Calculated properties

At the PBEsol level, CdZnSSe in P3m1 shows a cell volume of 94.35 Å³ and a number of formula units Z of 1.

At the r2SCAN+D3(BJ) level, TaNbW<sub>6</sub>S<sub>12</sub>Se<sub>4</sub> in Imm2 shows a cell volume of 906.9 Å³ and a number of atoms in the cell of 48.

According to PBE, CdZnSn<sub>2</sub>O<sub>6</sub> in R3 has a cell volume (hexagonal axes) of 382.1 Å³, a number of formula units Z of 3 and a volume per atom of 12.74 Å³.

At the PBEsol level, Ti<sub>2</sub>V<sub>2</sub>C<sub>3</sub> in C2/m shows a cell volume of 147.7 Å³, a number of formula units Z of 2 and a volume per atom of 10.55 Å³.

At the WC level, C15 ZrMo<sub>2</sub> in Fd-3m shows a cell volume (Z = 8) of 429.1 Å³.

At the r²SCAN level, Hf<sub>2</sub>Zr<sub>6</sub>C<sub>7</sub> in Fm-3m shows a cell volume (Z = 4) of 825.6 Å³.

At the r²SCAN level, BSi<sub>2</sub>P in I-42d shows a cell volume (Z = 4) of 242.7 Å³ and a volume per atom of 15.17 Å³.

At the SevenNet-0 (machine-learned potential) level, LiCrS2 in P-3m1 (remark: not the ground state) shows a cell volume (4 atoms) of 64.04 Å³.

According to r²SCAN, CaN2 in I4/mmm has a cell volume (Z = 2) of 77.40 Å³.

At the WC level, ZnSe in Fm-3m shows a cell volume (Z = 4) of 151.0 Å³ and a volume per atom of 18.87 Å³.

At the r²SCAN level, Cs3AsO in Cm shows a cell volume of 1440 Å³ and a number of formula units Z of 8.

According to vdW-DF-C09, SnMoTe4 in P3m1 has a cell volume of 165.8 Å³ and a number of atoms in the cell of 6.

According to r²SCAN, Sc<sub>3</sub>HfC<sub>2</sub> in R-3m has a cell volume (hexagonal axes, 18 atoms) of 310.0 Å³.

According to PET-MAD-S 1.6 (machine-learned potential), Cd<sub>4</sub>Zn<sub>3</sub>HgSe<sub>8</sub> in Cm has a cell volume of 847.4 Å³, a number of formula units Z of 2 and a volume per atom of 26.48 Å³.

At the MACE-MPA-0 (machine-learned potential) level, SrHfS3 in R-3 shows a cell volume (hexagonal axes) of 771.1 Å³ and a number of atoms in the cell of 30.

According to MACE-MPA-0 (machine-learned potential), Ag<sub>5</sub>PBr<sub>2</sub> in R-3m has a cell volume (hexagonal axes, Z = 3) of 555.1 Å³ and a volume per atom of 23.13 Å³.